DFT results

When 3R-CaGe2 is calculated with optB86b-vdW, the density is 4.32 g/cm³, the E_compound − E_competing phases is -38 meV per atom and the total DOS at the Fermi energy is 0.17 per eV per atom.
When AgCu2TeSe4 [I-42m, tetragonal] is calculated with r2SCAN+rVV10, the Re εr at 633 nm wavelength is 3.2 and the dielectric loss factor ε″ at 633 nm wavelength is 16.
When CaPdPtIn [F-43m, cubic] is calculated with DFT (r2SCAN), the average QTAIM atomic volume of Ca is 11.6 Å3, the average QTAIM atomic volume of Pd is 20.9 Å3, the average QTAIM atomic volume of Pt is 25.1 Å3 and the average QTAIM atomic volume of In is 18.0 Å3.
We ran HISS on V(B)^{0} in Ba3Rh7B2 [C2/m, monoclinic] (36-atom cell) and found that its density of states within about 0.4 eV of the Fermi energy is 0.438 states/eV per atom.